First-principles data

bcc W(111) on a CaGa₄O₇(201̄) substrate was studied in r²SCAN+rVV10, where its shortest interfacial contact distance equals 1.89 angstrom and its interfacial dipole energy equals 0.638 eV.

Within r²SCAN+rVV10, Fd-3m TiW(100) [bcc (100)] on P4/nmm BaZrN2(001) is found to have a shortest interfacial contact distance of 1.98 angstrom and an interfacial dipole energy of 3.01 eV.

Within r²SCAN+rVV10, LuMg(100) on an InI(010) substrate is found to have a shortest interfacial contact distance of 2.88 angstrom and an interfacial dipole energy of -0.15 eV.

Within r²SCAN+rVV10, SiO₂(001) (I4̄2d) on a CsH(100) substrate is found to have a shortest interfacial contact distance of 1.47 angstrom.